1. orthorhombic Tb3Ir2Ge3 (Cmcm): r²SCAN colour CIELAB (L*) 71, colour CIELAB (a*) 4, colour CIELAB (b*) -2, colour CIELAB (C*) 5
2. orthorhombic SrCrO4 (Cmcm): r²SCAN computed least direct gap 2.78 eV